DFT results

DFT (r2SCAN) gives barium (Ba) (No. 229) (P = 1.5 GPa) a density of states within about 0.2 eV of the Fermi level of 1.152 states/eV per atom, a mean Fermi velocity of 4.538 10⁵ m/s, a Drude plasma energy (mean over directions) of 3.442 eV and a resistivity times mean free path, ρλ (mean over directions) of 20.21 10⁻¹⁶ Ω m². DFT-LDA gives TaNbGe (No. 156) a density of states within about 0.2 eV of the Fermi level of 0.517 states/eV per atom and a mean Fermi velocity of 4.689 10⁵ m/s. DFT (PBEsol) gives NaNS3 (R-3c) a density of states within about 0.2 eV of the Fermi level of 0.101 states/eV per atom, a shear modulus (Hill average) of 8.93 GPa, a Young's modulus (Hill average) of 23.41 GPa, an elastic constant C11 of 59.65 GPa, an elastic constant C12 of 28.82 GPa and an elastic constant C13 of 17.15 GPa. DFT (r2SCAN) predicts that the (100) surface of Sn3Ge2 (No. 127) (thickness t = 4.0 Å) has a density of states within about 0.2 eV of the Fermi level of 0.377 states/eV per atom. DFT (PBE) predicts that NiCu4Zn5 (No. 123) ((001) in-plane biaxial strain of -0.8%) has a density of states within about 0.2 eV of the Fermi level of 0.333 states/eV per atom and a mean in-plane stress, positive in tension of -0.143 GPa. DFT-LDA predicts that Ba2FeNbO6 (P4/mmm) (-3% biaxial strain in the (110) plane) (remark: not the ground state) has a density of states within about 0.2 eV of the Fermi level of 0.271 states/eV per atom, a spin polarisation near the Fermi level of -38.29 % and a largest spin moment on one atom of 2.763 μB. DFT (PBEsol) gives TiAl (P-3m1) a density of states within about 0.2 eV of the Fermi level of 0.756 states/eV per atom, a mean Fermi velocity of 3.699 10⁵ m/s, a Drude plasma energy (mean over directions) of 4.372 eV, a Drude plasma energy (in the basal plane) of 5.035 eV, a Drude plasma energy (along c) of 2.576 eV and a resistivity times mean free path, ρλ (mean over directions) of 11.02 10⁻¹⁶ Ω m². vdW-DF-C09 gives osbornite (titanium nitride) a density of states within about 0.2 eV of the Fermi level of 0.407 states/eV per atom and a mean Fermi velocity of 7.281 10⁵ m/s.